Calculated properties

Fe2S4Sr (I422, tetragonal) | DFT (r2SCAN) | density: 3.39 g/cm³ | energy above competing phases: -27 meV/atom | cohesive energy: 4.40 eV/atom
Be5Te3Se2 (I-4m2), F on Te's site, site 4f at 0 0.5 0.64, in the growth that favours it most | r2SCAN with HSE06 band edges | formation energy with Fermi level in mid gap: 2.38 eV
Bi2FePtZr2 (I-42d, tetragonal), 300 K | DFT (r2SCAN) | median free path (heat carriers): 61 nm | median speed (heat carriers): 2.1 km/s | median lifetime (heat carriers): 25 ps
phosphorus trifluoride (Pnma, orthorhombic) | HSEsol | calculated band gap: 7.31 eV
Ir(001) on X1 oxyorthosilicate-type La2SiO5(−101) | r2SCAN+rVV10 with HSE06 band edges | electron barrier: 3.46 eV
Be7Rh2 (Cmcm, orthorhombic) | DFT (r2SCAN) | electrons outside the atoms per formula unit: 3.98
Ag3Mg2Zn2 (C2/m, monoclinic) | DFT (r2SCAN) | nearest neighbours (Zn–Zn): 2.62 Å | nearest neighbours (Ag–Zn): 2.69 Å | nearest neighbours (Mg–Ag): 2.83 Å
Bi2CaMn2 (P-3m1, trigonal), 300 K | r2SCAN+rVV10 | frequency below which heat is carried (50%): 41 cm-1 | frequency below which heat is carried (90%): 69 cm-1
GeO4Pt (C2/m, monoclinic), electron carriers | r2SCAN + SOC | Seebeck coefficient at 300 K (doping 1e+18 per cm³): -483 μV/K | Seebeck coefficient at 300 K (doping 1e+19 per cm³): -288 μV/K | Seebeck coefficient at 300 K (doping 1e+20 per cm³): -118 μV/K | Seebeck coefficient at 300 K (doping 1e+21 per cm³): -59 μV/K
Cs2SiCl6 (Fm-3m) | r2SCAN+rVV10 | electron effective mass: 0.64 electron masses
AuCa2Ga3 (Pmm2, orthorhombic) | DFT (r2SCAN) (remark: metallic, and in good metals electrons carry most of the heat) | bulk over shear modulus: 1.52 | longitudinal sound speed: 4.08 km/s | transverse sound speed: 2.42 km/s | mean sound speed: 2.68 km/s | Debye temperature: 285 K | minimum lattice thermal conductivity: 0.63 W/(m K)
La2Zn2SbAsO2 (P4mm), at 600 K | DFT (r2SCAN) | median free path (heat carriers): 9.4 nm | median speed (heat carriers): 2.2 km/s | median lifetime (heat carriers): 4.7 ps
As3S4Sc8Se (R-3m, rhombohedral) | DFT (r2SCAN) | elastic constant (C11): 172 GPa | elastic constant (C12): 47.7 GPa | elastic constant (C13): 65.2 GPa | elastic constant (C33): 161 GPa | elastic constant (C44): 79.0 GPa | elastic constant (C14): -21.4 GPa
Y3Pt8Ag (R3m) | DFT (r2SCAN) | states at the Fermi level per eV per atom of its element (Y 4d): 0.42 | states at the Fermi level per eV per atom of its element (Pt 5d): 0.43 | states at the Fermi level per eV per atom of its element (Ag 4d): 0.030
Ag8Al2Zn (C2/m, monoclinic) | DFT (r2SCAN) | interband ε2 (3 eV): 7.8 | interband ε2 (5 eV): 3.6
Ag3Cu3Sn2 (Pmmm, orthorhombic) | DFT (r2SCAN) | volume: 16.5 Å³ per atom